Computed values

With r2SCAN+rVV10, we obtain for tetragonal Ca4Sb2O(001) on an orthorhombic SrGd2O4(001) substrate a work of separation of 0.986 J/m², a shortest distance across of 2.30 Å and an interface dipole of 0.666 eV. With r2SCAN+rVV10, we obtain for Pm-3m MgAg(100) on I-42m Cu2WS4(001) (remark: this method failed a lab check: work of separation) a work of separation of 0.734 J/m².